rhombohedral CuGaO2(01-12)/cubic Xe(100) interface by r2SCAN+rVV10 → work per unit area to separate the interface into two free surfaces 0.223 J/m^2, minimum distance across the interface d_min 3.41 Å, interface dipole potential 0.358 eV
Hf5TaC6 (hafnium tantalum carbide) [C2/m, #12] by r²SCAN → incompressibility 262 GPa
orthorhombic KCN [Pmmn, #59] by LDA (remark: in the model cell's axes, which needn't be the real crystal's) → c11 34.3 GPa, c12 4.3 GPa, c13 28.1 GPa, c33 51.4 GPa, c44 2.5 GPa, c66 4.0 GPa
ZrNb2Sn [Cmcm] by r²SCAN → Zr-4d N(EF) per eV per Zr atom 0.84, Nb-4d N(EF) per eV per Nb atom 0.93, Sn-5s N(EF) per eV per Sn atom 0.010, Sn-5p N(EF) per eV per Sn atom 0.14
ZnTiF6 (zinc titanium fluoride) [R-3, #148] by r²SCAN → εs 8.6
TiBr2Cl [P1, #1] by r2SCAN+D3(BJ) → minimum optical phonon frequency ω_min at the Γ point (imaginary modes negative) 56.98 cm^-1
Co3OF5 [Pmn21] by r2SCAN+U → average Bader volume per Co atom 8.7 Å3, average Bader volume per O atom 13.1 Å3, average Bader volume per F atom 12.4 Å3
Pt3Rh3Mg4In2 intermetallic [P4/mmm, #123], 1/1 superlattice by rev-vdW-DF2 (remark: doubtful: it includes the strain energy of another functional's geometry) → heat of formation -0.61 eV/atom
trigonal Ta2C(0001)/trigonal La2O3(0001) interface by r2SCAN+rVV10 → minimum distance across the interface d_min 2.20 Å, interface dipole potential 3.28 eV
ClF6B [P2_1/c, #14] by r2SCAN+rVV10 → electron effective mass along [010] 5.3 m₀, electron effective mass in a direction tilted 6 degrees from the a axis 9.3 m₀, me* at 6° from the ab-plane normal 36 m₀
Fe2Ba4Li2KH15 [P-3m1, #164] by HSE06 → calculated VBM–CBM gap 3.28 eV
Cr2S3Se [P3m1, #156], -0.5% (0001) biaxial strain by r2SCAN+D3(BJ) → unit-cell edge length a 3.058 Å, c-axis length 12.42 Å, mass per unit volume 4.608 g/cc, average distance from each atom to its closest neighbor 2.297 Å, shortest Cr nearest-neighbour distance 2.270 Å, first-shell Cr bond distance (max.) 2.392 Å
NiFeSe4 [C2/m] by r2SCAN+rVV10 → average Bader volume per Ni atom 10.4 Å3, average Bader volume per Fe atom 10.1 Å3, average Bader volume per Se atom 22.8 Å3
Cu5Al intermetallic [C2/m, #12] by r²SCAN → average Bader volume per Cu atom 12.8 Å3, average Bader volume per Al atom 7.0 Å3
BaCu2F6 (barium copper fluoride) [C2/m, #12] by r2SCAN+U → largest sphere-integrated spin magnetic moment 0.81 Bohr magnetons
MnAl5 [P-62m] by r²SCAN → average vacancy-set energy 0.90 eV